First-principles data

Crystal & Space group & expt. & Theory & Result \\
\hline
In$_2$(CN$_2$)$_3$ & R-3c & - & r²SCAN & vibrational entropy at 50 K 15 J/(mol K); vibrational entropy at 100 K 53 J/(mol K); vibrational entropy at 200 K 131 J/(mol K); vibrational entropy at 298 K 196 J/(mol K); vibrational entropy at 600 K 337 J/(mol K); vibrational entropy at 1000 K 459 J/(mol K) \\
La2Zn2N3 & C2/m & - & r²SCAN & E$_{hull}$ 0.0 meV/atom; cohesive energy (E$_{coh}$) 4.55 eV per atom; N(E$_F$) 0.15 per eV per atom; unrenormalized Sommerfeld coefficient γ$_0$ 2.45 mJ/(mol K²); ρ 7.01 g/cm3 \\
LaMn2Ni3 & P6/mmm & - & r²SCAN & E$_{hull}$ 39 meV/atom; cohesive energy (E$_{coh}$) 4.30 eV per atom; N(E$_F$) 0.50 per eV per atom; unrenormalized Sommerfeld coefficient γ$_0$ 7.02 mJ/(mol K²); ρ 7.52 g/cm3 \\
Ti$_3$Sn & Cmcm & Ti3Sn (P63/mmc): density 6 g/cm³ & r²SCAN & E$_{hull}$ 0.0 meV/atom; cohesive energy (E$_{coh}$) 4.67 eV per atom; N(E$_F$) 0.56 per eV per atom; unrenormalized Sommerfeld coefficient γ$_0$ 5.24 mJ/(mol K²); ρ 6.05 g/cm3; heat of formation with spin-orbit effects included -0.339 eV per atom \\